Computed values

YZn₃N₃ in #194 / r²SCAN / dominant Raman mode frequency 504 cm⁻¹ / percentage share of the strongest Raman line in the spectrum's area 60 / differential Raman cross section per unit volume of the strongest line 1100 ×10⁻⁹ per cm per sr / spectrally integrated Raman efficiency (all bands) 1800 ×10⁻⁹ per cm per sr / average ion-clamped dielectric constant 7.42
AgPdAuO₄ in #74 / r²SCAN / per-atom electron population of the occupied Ag(4d) states 9.7 / centre of gravity of the occupied Ag 4d states with respect to the top of the valence band -2.50 eV / per-atom electron population of the occupied Pd(4d) states 7.9 / centre of gravity of the occupied Pd 4d states with respect to the top of the valence band -4.16 eV / per-atom electron population of the occupied Au(5d) states 8.9 / centre of gravity of the occupied Au 5d states with respect to the top of the valence band -4.85 eV
Hg₃SeS₂ in #36, electron transport / r2SCAN+SOC (remark: The undoped crystal's own electrons and holes change the coefficient by 10 μV/K or more up to 10¹⁸ per cm³ at 300 K, up to 10¹⁹ at 600 K and up to 10¹⁹ at 900 K, and the second set's often at heavier doping and lower temperature too. Those values hang on the gap, and on giving electrons and holes the same relaxation time. r2SCAN can close a real gap. HSE06 gives these bands a gap of 0.23 eV) / maximum power factor divided by relaxation time at room temperature 0.59 ×10¹⁰ W/(m K² s) / maximum power factor divided by relaxation time at 600 K 2.1 ×10¹⁰ W/(m K² s) / maximum power factor divided by relaxation time at 900 K 4.3 ×10¹⁰ W/(m K² s)
CsKRbAu₃As₂ in #166, SL with (m, n) = (2, 2) / OFR2 (remark: doubtful) / conduction-band effective mass 0.34 m0
ZrTiSe₃ in #12 / r²SCAN / DOS(E_F) 0.43 per eV per atom
Hg₂CdS₃ in #36 / r2SCAN+rVV10 and r2SCAN (remark: signs depend on the cell's orientation) / piezoelectric strain tensor component d15 27.0 pC/N / piezoelectric strain tensor component d24 26.3 pC/N / piezoelectric strain tensor component d31 8.6 pC/N / piezoelectric strain tensor component d32 9.1 pC/N / piezoelectric strain tensor component d33 -16.4 pC/N
NbMo₂CrN₂ in #99, biaxially strained by +2% in the (001) plane / GGA-PBEsol / volume per atom 12 Å³/atom
Ag₂Sb₃S₆ in #12 / r²SCAN / unscreened Drude ħω_p 2.77 eV / lowest of the three principal unscreened plasma energies 2.45 eV / energy of the lowest plasmon mode 0.83 eV / width of the transparent window on the high-energy side of the plasmon 0.00 eV / solar absorptance at zero transmittance 60 % / visible light transmittance of a 10 nm film 31 %